First-principles data

rhombohedral potassium tricyanomethanide (#155) was studied in HSE06+D3, where its ΔEf equals 0.16 eV/atom.

Within r2SCANh, orthorhombic CaLiN (#62) is found to have a theoretical band-gap energy of 2.50 eV.